Computed values

r2SCAN shifted to the HSE06 gap predicts that lithium titanyl arsenate (space group #62) has a long-wavelength limit of the optical refractive index n_∞ of 1.88, a high-frequency relative permittivity of 3.54, an index of refraction n for 589 nm light of 1.92, a long-wavelength birefringence of 0.168, a Δn(589 nm) of 0.183 and a reciprocal dispersive power of 35.
SevenNet-l3i5 (machine-learned potential) gives ZrRuFeSn (space group P-43m) an E_form of -0.34 eV per atom.
r2SCAN+rVV10 predicts that Cs₃AlTe₃ (space group #14) has an average self-force constant of Cs of 24 N/m, an average self-force constant of Al of 128 N/m and an average self-force constant of Te of 70 N/m.
r²SCAN predicts that La2Zn5Al3 (space group P-4m2) has a lanthanum 5d occupation number per atom of 2.7, a La 5d-band center vs. E_F (occupied states) of -1.92 eV, a lanthanum 4f occupation number per atom of 0.1, a La 4f-band center vs. E_F (occupied states) of -1.46 eV, a zinc 3d occupation number per atom of 9.9 and a Zn 3d-band center vs. E_F (occupied states) of -7.34 eV.
HSE gives a vacancy on the Sb sublattice in zinc-blende gallium antimonide (space group #216) (remark: v_Sb can rearrange into a lower defect) a total spin moment for q = +1 of 0 Bohr magnetons.
r²SCAN gives Sc₇Ge₂Te₂ (space group #44) (ISPIN = 1) a theoretical density of 4.82 g/cm3, an E_coh of 4.59 eV per atom and a D(E_F) of 0.833 per eV per atom.
r2SCAN+rVV10 predicts that Y₈As₃PTe₄ (space group #166) has a σ_abs/V for a small spherical nanoparticle in water at λ = 400–700 nm of 10 μm²/μm³ and a σ_abs/V for a small spherical nanoparticle in water at λ = 700–1350 nm of 15 μm²/μm³.
r²SCAN gives BaPdPtO₆ (space group #149) an average phonon frequency of 350 1/cm, a Debye temperature θ_D from the average phonon frequency of 672 K, a largest gap in the phonon spectrum of 128 1/cm, a ZPVE of 65.1 meV atom⁻¹ and a constant-volume specific heat (Cv, 298 K) of 0.321 J/g·K.
r²SCAN predicts that a neutral vacancy on the Cd sublattice in CdAs (space group #61) (cadmium chemical potential at its upper limit) has an E_f (unrelaxed) of 1.68 eV and a change in total magnetic moment of 0.0 Bohr magnetons.
r²SCAN predicts that samarium gallium garnet (Sm₃Ga₅O₁₂) (remark: 4f levels left out) has a slope of E_g versus pressure of 35.7 meV/GPa, a theoretical ∂E_g/∂(ln V) of -6.23 eV, a theoretical volume deformation potential of the minimum direct band gap of -6.23 eV and a K of 174 GPa. In experiments on it, the bulk modulus is 169.27 GPa (garnet, cubic, 293 K, adiabatic, from single-crystal elastic constants, ultrasonic pulse).
r²SCAN predicts that interstitial Be in Zr₈N₇ (space group #12) has a single-atom beryllium binding energy in the host of -1.56 eV, a ΔV_rel(Be_i) of 7.3 Å³ and a change in total magnetic moment of the cell on adding one Be atom of 0.00 Bohr magnetons.
r²SCAN predicts that Mg₂Cu₂Al (space group #71) has an absolute value of the nuclear quadrupole coupling constant of copper of 22.1 MHz, a frequency of the uppermost Cu NQR line of 12.5 MHz, a principal EFG component V_zz at the Al site of 4.17 ×10²¹ V/m², a quadrupole asymmetry parameter for aluminum of 0.43, an absolute value of the nuclear quadrupole coupling constant of aluminum of 14.8 MHz and a frequency of the uppermost Al NQR line of 4.29 MHz.
r²SCAN gives Ta6CoGa2 (space group P-62m) a bandgap calculated with spin–orbit coupling (SOC) of 0.00 eV.
MACE-MPA-0+D3(BJ) (machine-learned potential) gives YP5 (space group P21/m) (+2% uniaxial strain along [100]) a volume of 19.9 Å3/atom.
r²SCAN gives Y₃IrC₄ (space group #71) a DOS at the Fermi level of 0.33 per eV per atom.
HSE gives Mg₂FeO₃ (space group #2) a maximum absolute site-projected moment within Fe spheres of 3.46 Bohr magnetons.